Simulation summary

With DFT (LDA), we obtain for lead metatantalate (No. 123) (remark: without LO-TO splitting) a highest-frequency Γ mode without LO–TO splitting of 897 cm^-1. With DFT (r2SCAN), we obtain for Mg5Ag2Ga (No. 55) an electric field gradient (EFG) Vzz at silver nuclei of 1.59 ×10²¹ V/m², an asymmetry parameter of the electric field gradient at Ag of 0.27, an electric field gradient (EFG) Vzz at gallium nuclei of 5.61 ×10²¹ V/m², an asymmetry parameter of the electric field gradient at Ga of 0.16, a magnitude of the Ga quadrupole coupling constant of 23.2 MHz and a highest NQR transition frequency for Ga of 11.6 MHz.